| formula | space group | functional | theoretical Kane parameter Ep for the transition across the lowest direct bandgap [eV] |
|---|---|---|---|
| B2S3 | P21/c | r²SCAN+rVV10 | 0.00 |